Within vdW-DF3-opt2, Br5 Nb1 O3 W1 [P1] is found to have a calculated density of 4.75 g/cm³ and a formation energy with respect to competing phases of 68 meV per atom.